Computed values

PBEsol predicts that Br1 F2 I1 Pd1 Rb2 (space group Pm) has a mean electron effective mass of 0.94 electron masses.